Computed values

With DFT-r2SCAN, we obtain for NiRh4W3 in I4/mmm a formation energy relative to the convex hull of 63 meV per atom, an E_coh per atom of 6.44 eV/atom, a Fermi-level density of states of 0.65 per eV per atom, a bare linear specific-heat coefficient γ_b of 12.16 mJ/(mol K²), a crystal density of 15.14 g/cm^3 and a SOC-corrected formation energy of -0.142 eV/atom. With r2SCAN+rVV10, we obtain for Li2CaUTe4 in P2/m a formation energy relative to the convex hull of 44 meV per atom, an E_coh per atom of 3.95 eV/atom, a Fermi-level density of states of 0.24 per eV per atom, a bare linear specific-heat coefficient γ_b of 4.48 mJ/(mol K²), a crystal density of 5.73 g/cm^3 and a SOC-corrected formation energy of -1.267 eV/atom. Calculations on CaP2Pt4 in P42/mnm with DFT-r2SCAN yield a formation energy relative to the convex hull of 121 meV per atom, an E_coh per atom of 5.27 eV/atom, a Fermi-level density of states of 0.37 per eV per atom, a bare linear specific-heat coefficient γ_b of 6.16 mJ/(mol K²), a crystal density of 12.95 g/cm^3 and a SOC-corrected formation energy of -0.731 eV/atom. With r2SCAN+rVV10, we obtain for H8Te2Tl in C2/m a formation energy relative to the convex hull of 92 meV per atom, an E_coh per atom of 2.33 eV/atom, a Fermi-level density of states of 0.18 per eV per atom, a bare linear specific-heat coefficient γ_b of 4.6 mJ/(mol K²), a crystal density of 3.76 g/cm^3 and a SOC-corrected formation energy of 0.049 eV/atom. Calculations on Hf2NiPdCu2In2 in P-4m2 with DFT-r2SCAN yield a formation energy relative to the convex hull of 18 meV per atom, an E_coh per atom of 4.67 eV/atom, a Fermi-level density of states of 0.36 per eV per atom, a bare linear specific-heat coefficient γ_b of 6.80 mJ/(mol K²), a crystal density of 11.28 g/cm^3 and a SOC-corrected formation energy of -0.410 eV/atom. Calculations on AsPd2Sn in P21/c with DFT-r2SCAN yield a formation energy relative to the convex hull of 47 meV per atom, an E_coh per atom of 3.99 eV/atom, a Fermi-level density of states of 0.39 per eV per atom, a bare linear specific-heat coefficient γ_b of 3.72 mJ/(mol K²), a crystal density of 9.17 g/cm^3 and a SOC-corrected formation energy of -0.403 eV/atom. Calculations on Pa2PuRb3Te6 in C2/m with r2SCAN+rVV10 yield a formation energy relative to the convex hull of 0.0 meV per atom, an E_coh per atom of 4.17 eV/atom, a Fermi-level density of states of 0.41 per eV per atom, a bare linear specific-heat coefficient γ_b of 11.5 mJ/(mol K²), a crystal density of 6.25 g/cm^3 and a SOC-corrected formation energy of -1.242 eV/atom. With r2SCAN+rVV10, we obtain for CrS5SeTa2 in Cm a formation energy relative to the convex hull of 72 meV per atom, an E_coh per atom of 5.30 eV/atom, a Fermi-level density of states of 0.39 per eV per atom, a bare linear specific-heat coefficient γ_b of 8.19 mJ/(mol K²), a crystal density of 6.17 g/cm^3 and a SOC-corrected formation energy of -1.019 eV/atom. Calculations on Ca3Pt2Sn7 in Cmmm with DFT-r2SCAN yield a formation energy relative to the convex hull of 76 meV per atom, an E_coh per atom of 3.95 eV/atom, a Fermi-level density of states of 0.43 per eV per atom, a bare linear specific-heat coefficient γ_b of 12.2 mJ/(mol K²), a crystal density of 7.25 g/cm^3 and a SOC-corrected formation energy of -0.571 eV/atom. Calculations on SrIr2Ga3 in Cmcm with DFT-r2SCAN yield a formation energy relative to the convex hull of 0.0 meV per atom, an E_coh per atom of 4.74 eV/atom, a Fermi-level density of states of 0.35 per eV per atom, a bare linear specific-heat coefficient γ_b of 4.98 mJ/(mol K²), a crystal density of 10.04 g/cm^3 and a SOC-corrected formation energy of -0.625 eV/atom. With DFT-r2SCAN, we obtain for FeNi9Zn2 in P4/mmm a formation energy relative to the convex hull of 11 meV per atom, an E_coh per atom of 4.24 eV/atom, a Fermi-level density of states of 0.61 per eV per atom, a bare linear specific-heat coefficient γ_b of 17.3 mJ/(mol K²) and a crystal density of 9.03 g/cm^3. Calculations on Pd2Sr3Zn4 in C2/m with DFT-r2SCAN yield a formation energy relative to the convex hull of 33 meV per atom, an E_coh per atom of 2.59 eV/atom, a Fermi-level density of states of 0.49 per eV per atom, a bare linear specific-heat coefficient γ_b of 10.26 mJ/(mol K²) and a crystal density of 5.65 g/cm^3. With DFT-r2SCAN, we obtain for HfZr5In6 in Immm a formation energy relative to the convex hull of 0.0 meV per atom, an E_coh per atom of 4.51 eV/atom, a Fermi-level density of states of 0.59 per eV per atom, a bare linear specific-heat coefficient γ_b of 16.8 mJ/(mol K²), a crystal density of 8.39 g/cm^3 and a SOC-corrected formation energy of -0.410 eV/atom. Calculations on InIrNbRh in I-4m2 with DFT-r2SCAN yield a formation energy relative to the convex hull of 66 meV per atom, an E_coh per atom of 5.84 eV/atom, a Fermi-level density of states of 0.35 per eV per atom, a bare linear specific-heat coefficient γ_b of 3.28 mJ/(mol K²), a crystal density of 12.93 g/cm^3 and a SOC-corrected formation energy of -0.489 eV/atom. Calculations on HfSiV in P4/nmm with DFT-r2SCAN yield a formation energy relative to the convex hull of 0.0 meV per atom, an E_coh per atom of 6.02 eV/atom, a Fermi-level density of states of 0.39 per eV per atom, a bare linear specific-heat coefficient γ_b of 2.76 mJ/(mol K²), a crystal density of 9.00 g/cm^3 and a SOC-corrected formation energy of -0.785 eV/atom. Calculations on Al2Ta2Ti3 in R-3m with DFT-r2SCAN yield a formation energy relative to the convex hull of 78 meV per atom, an E_coh per atom of 5.54 eV/atom, a Fermi-level density of states of 0.85 per eV per atom, a bare linear specific-heat coefficient γ_b of 14.07 mJ/(mol K²), a crystal density of 7.81 g/cm^3 and a SOC-corrected formation energy of -0.233 eV/atom. Calculations on ordered PtIn0.5Ga0.5 in Pmmn with DFT-r2SCAN yield a formation energy relative to the convex hull of 0.0 meV per atom, an E_coh per atom of 4.83 eV/atom, a Fermi-level density of states of 0.27 per eV per atom, a bare linear specific-heat coefficient γ_b of 1.28 mJ/(mol K²), a crystal density of 12.99 g/cm^3 and a SOC-corrected formation energy of -0.647 eV/atom. Calculations on CTeY2 in R3m with DFT-r2SCAN yield a formation energy relative to the convex hull of 53 meV per atom, an E_coh per atom of 5.57 eV/atom, a Fermi-level density of states of 0.04 per eV per atom, a bare linear specific-heat coefficient γ_b of 0.36 mJ/(mol K²), a crystal density of 5.87 g/cm^3 and a SOC-corrected formation energy of -1.035 eV/atom. With DFT-r2SCAN, we obtain for NbSnV2 in P4/mmm a formation energy relative to the convex hull of 35 meV per atom, an E_coh per atom of 4.90 eV/atom, a Fermi-level density of states of 0.76 per eV per atom, a bare linear specific-heat coefficient γ_b of 7.20 mJ/(mol K²), a crystal density of 7.86 g/cm^3 and a SOC-corrected formation energy of -0.138 eV/atom. With r2SCAN+rVV10, we obtain for AgBa2Bi4Pt3 in P-4m2 a formation energy relative to the convex hull of 18 meV per atom, an E_coh per atom of 4.26 eV/atom, a Fermi-level density of states of 0.42 per eV per atom, a bare linear specific-heat coefficient γ_b of 9.9 mJ/(mol K²), a crystal density of 11.3 g/cm^3 and a SOC-corrected formation energy of -0.569 eV/atom. Calculations on ScZrCoZn in P4mm with DFT-r2SCAN yield a formation energy relative to the convex hull of 22 meV per atom, an E_coh per atom of 4.32 eV/atom, a Fermi-level density of states of 0.43 per eV per atom, a bare linear specific-heat coefficient γ_b of 4.08 mJ/(mol K²) and a crystal density of 6.24 g/cm^3. Calculations on Nb2TaTi4 in P-1 with DFT-r2SCAN yield a formation energy relative to the convex hull of 57 meV per atom, an E_coh per atom of 5.60 eV/atom, a Fermi-level density of states of 1.42 per eV per atom, a bare linear specific-heat coefficient γ_b of 23.38 mJ/(mol K²), a crystal density of 7.54 g/cm^3 and a SOC-corrected formation energy of 0.053 eV/atom. Calculations on S3Sc8Se4Si in R-3m with DFT-r2SCAN yield a formation energy relative to the convex hull of 22 meV per atom, an E_coh per atom of 5.33 eV/atom, a Fermi-level density of states of 0.45 per eV per atom, a bare linear specific-heat coefficient γ_b of 17.1 mJ/(mol K²) and a crystal density of 4.28 g/cm^3. With DFT-r2SCAN, we obtain for half-Heusler MnRhSb a formation energy relative to the convex hull of 27 meV per atom, an E_coh per atom of 4.20 eV/atom, a Fermi-level density of states of 0.58 per eV per atom, a bare linear specific-heat coefficient γ_b of 4.08 mJ/(mol K²), a crystal density of 8.18 g/cm^3 and a SOC-corrected formation energy of -0.457 eV/atom. With DFT-r2SCAN, we obtain for Fe2Sc3Si4 in C2/m a formation energy relative to the convex hull of 50 meV per atom, an E_coh per atom of 5.11 eV/atom, a Fermi-level density of states of 0.41 per eV per atom, a bare linear specific-heat coefficient γ_b of 8.73 mJ/(mol K²) and a crystal density of 4.21 g/cm^3. With DFT-r2SCAN, we obtain for RhZn2 in I41/amd a formation energy relative to the convex hull of 27 meV per atom, an E_coh per atom of 3.20 eV/atom, a Fermi-level density of states of 0.35 per eV per atom, a bare linear specific-heat coefficient γ_b of 2.49 mJ/(mol K²) and a crystal density of 9.54 g/cm^3. With DFT-r2SCAN, we obtain for Cu3GaPt2 in Pmm2 a formation energy relative to the convex hull of 107 meV per atom, an E_coh per atom of 4.57 eV/atom, a Fermi-level density of states of 0.25 per eV per atom, a bare linear specific-heat coefficient γ_b of 3.54 mJ/(mol K²), a crystal density of 13.54 g/cm^3 and a SOC-corrected formation energy of -0.239 eV/atom. With DFT-r2SCAN, we obtain for CaLa14Y in P4/mmm a formation energy relative to the convex hull of 25 meV per atom, an E_coh per atom of 3.80 eV/atom, a Fermi-level density of states of 1.42 per eV per atom, a bare linear specific-heat coefficient γ_b of 53.6 mJ/(mol K²) and a crystal density of 5.71 g/cm^3. With DFT-r2SCAN, we obtain for Ir4Y5Zn in P4/mmm a formation energy relative to the convex hull of 54 meV per atom, an E_coh per atom of 5.85 eV/atom, a Fermi-level density of states of 0.33 per eV per atom, a bare linear specific-heat coefficient γ_b of 7.8 mJ/(mol K²), a crystal density of 10.38 g/cm^3 and a SOC-corrected formation energy of -0.769 eV/atom. With DFT-r2SCAN, we obtain for IrSrZn3 in C2/m a formation energy relative to the convex hull of 25 meV per atom, an E_coh per atom of 3.02 eV/atom, a Fermi-level density of states of 0.49 per eV per atom, a bare linear specific-heat coefficient γ_b of 5.75 mJ/(mol K²), a crystal density of 8.05 g/cm^3 and a SOC-corrected formation energy of -0.349 eV/atom. Calculations on Ag2AsBaSe4 in I222 with r2SCAN+rVV10 yield a formation energy relative to the convex hull of 86 meV per atom, an E_coh per atom of 3.46 eV/atom, a Fermi-level density of states of 0.51 per eV per atom, a bare linear specific-heat coefficient γ_b of 9.68 mJ/(mol K²) and a crystal density of 5.77 g/cm^3. With DFT-r2SCAN, we obtain for Cu2MnZn6 in C2/m a formation energy relative to the convex hull of 64 meV per atom, an E_coh per atom of 2.26 eV/atom, a Fermi-level density of states of 0.32 per eV per atom, a bare linear specific-heat coefficient γ_b of 6.75 mJ/(mol K²) and a crystal density of 7.93 g/cm^3.